DFT results

Formula	Symmetry	Functional	Result
O9 Rb2 Si3 U1	P6₃/m	r²SCAN+U	density of states effective mass for electrons 34 m₀; effective conduction band density of states (300 K) 5e+21 per cm³; CB1–CB2 separation within the CBM spin channel 0.00 eV; DOS effective mass m*_DOS (holes) 28 m₀; valence band effective density of states Nv at room temperature 3.7e+21 per cm³; splitting between the top valence band and the next same-spin band 0.24 eV
Hf1 K3 S8 Sc3	R-3m	r²SCAN	density of states effective mass for electrons 0.79 m₀; effective conduction band density of states (300 K) 1.8e+19 per cm³; energy separation to the next conduction band 0.14 eV; effective mass of a hole (m*h) 0.72 m₀; DOS effective mass m*_DOS (holes) 1.9 m₀; valence band effective density of states Nv at room temperature 6.6e+19 per cm³
F8 Li6 Zn1	Fm-3m	r²SCAN	density of states effective mass for electrons 0.73 m₀; effective conduction band density of states (300 K) 1.6e+19 per cm³; energy separation to the next conduction band 3.21 eV; effective mass of a hole (m*h) 5.3 m₀; DOS effective mass m*_DOS (holes) 18 m₀; valence band effective density of states Nv at room temperature 1.9e+21 per cm³
Np1 O8 Pa1 Zn2	C2/m	r²SCAN	density of states effective mass for electrons 28 m₀; effective conduction band density of states (300 K) 3.7e+21 per cm³; energy separation to the next conduction band 0.41 eV; effective mass of a hole (m*h) 2.0 m₀; DOS effective mass m*_DOS (holes) 5.9 m₀; valence band effective density of states Nv at room temperature 3.6e+20 per cm³
Li1 Pu1 Rb1 S3	P2₁/m	r²SCAN+rVV10	density of states effective mass for electrons 11 m₀; effective conduction band density of states (300 K) 8.6e+20 per cm³; CB1–CB2 separation within the CBM spin channel 0.00 eV; absolute energy difference between the majority- and minority-spin conduction band edges 1.25 eV; effective mass of a hole (m*h) 1.1 m₀; DOS effective mass m*_DOS (holes) 2.1 m₀
K4 P2 S8 Zn1	P-1	r²SCAN+rVV10	density of states effective mass for electrons 2.0 m₀; effective conduction band density of states (300 K) 7e+19 per cm³; energy separation to the next conduction band 0.66 eV; effective mass of a hole (m*h) 5.3 m₀; DOS effective mass m*_DOS (holes) 5.5 m₀; valence band effective density of states Nv at room temperature 3.2e+20 per cm³
Bi2 S2 Se1	Immm	r²SCAN+rVV10	density of states effective mass for electrons 0.71 m₀; effective conduction band density of states (300 K) 1.5e+19 per cm³; energy separation to the next conduction band 0.35 eV; effective mass of a hole (m*h) 0.31 m₀; DOS effective mass m*_DOS (holes) 0.94 m₀; valence band effective density of states Nv at room temperature 2.3e+19 per cm³
Na2PbNpBr8	P2/m	r²SCAN+rVV10	density of states effective mass for electrons 21 m₀; effective conduction band density of states (300 K) 2.4e+21 per cm³; CB1–CB2 separation within the CBM spin channel 0.03 eV; effective mass of a hole (m*h) 0.87 m₀; DOS effective mass m*_DOS (holes) 3.2 m₀; valence band effective density of states Nv at room temperature 1.4e+20 per cm³
Cu1 F4 Zn1	I-4	r²SCAN	density of states effective mass for electrons 27 m₀; effective conduction band density of states (300 K) 3.5e+21 per cm³; CB1–CB2 separation within the CBM spin channel 1.62 eV; absolute energy difference between the majority- and minority-spin conduction band edges 1.52 eV; effective mass of a hole (m*h) 23 m₀; DOS effective mass m*_DOS (holes) 10 m₀
C₈H₈O₃	P-1	r²SCAN+rVV10	density of states effective mass for electrons 5.5 m₀; effective conduction band density of states (300 K) 3.3e+20 per cm³; energy separation to the next conduction band 0.10 eV; effective mass of a hole (m*h) 3.2 m₀; DOS effective mass m*_DOS (holes) 4.5 m₀; valence band effective density of states Nv at room temperature 2.4e+20 per cm³
Ge1 Sc2 Te4	C2/m	r²SCAN+rVV10	density of states effective mass for electrons 0.81 m₀; effective conduction band density of states (300 K) 1.8e+19 per cm³; energy separation to the next conduction band 0.43 eV; effective mass of a hole (m*h) 0.55 m₀; DOS effective mass m*_DOS (holes) 0.95 m₀; valence band effective density of states Nv at room temperature 2.3e+19 per cm³
As2 Hg1 O8 Zr1	C2/m	r²SCAN	density of states effective mass for electrons 0.67 m₀; effective conduction band density of states (300 K) 1.4e+19 per cm³; energy separation to the next conduction band 1.41 eV; effective mass of a hole (m*h) 2.9 m₀; DOS effective mass m*_DOS (holes) 3.0 m₀; valence band effective density of states Nv at room temperature 1.3e+20 per cm³